DFT results

formula  space group  method  distance to the next valence band [eV]
Cs₂LiAgSe₂  Ibam, orthorhombic  r2SCAN+rVV10  0.05
C₁₂H₃₀IN₆NaO₆  R3̄, rhombohedral  r2SCAN+rVV10  0.01
RuSbAs  Pmn2₁, orthorhombic  DFT-r2SCAN  0.55
CsSb(SO₄)₂  P2₁2₁2₁, orthorhombic  DFT-r2SCAN  0.00